BaAgBiS3 in P21/m by r2SCAN+rVV10 shifted to the HSE06 gap => RI (long-wavelength limit) 2.75, ε<sub>∞</sub> 7.54, 589 nm refractive index 3.02, long-wavelength birefringence 0.116, optical anisotropy Δn (589 nm) 0.156, lowest photon energy with direct absorption coefficient α<sub>dir</sub> ≥ 1 μm⁻¹ 2.58 eV
Ag<sub>6</sub>Au<sub>2</sub>In in C2/c by r²SCAN => D(E<sub>F</sub>) with spin-orbit interaction 0.25 per eV per atom
delafossite CuTaN<sub>2</sub> in R-3m by r²SCAN => hole effective mass m<sub>h</sub>* in the (001) plane 0.34 m_e, hole mass parallel to the c-axis 0.60 m_e
AgCdMnCl<sub>6</sub> in P-31c by r2SCAN+U => formation enthalpy -1.15 eV per atom